Computed values

Formula	Space group	Case	Theory	Remark	Maximum zone-center phonon frequency (no LO-TO splitting) [cm-1]
HfFeIr₂	P4/mmm	-	PBEsol	without LO-TO splitting	226
CdSnSeTe	-	two-dimensional (2D) nanosheet	PET-OMat-S (machine-learned potential)	without LO-TO splitting	157
ZrBr3	P63/mcm	-	r2SCAN+rVV10	has imaginary modes; without LO-TO splitting	241
Li₂CaGeSe₂S₂	Fmm2	-	PET-OMAD-S (machine-learned potential)	without LO-TO splitting	387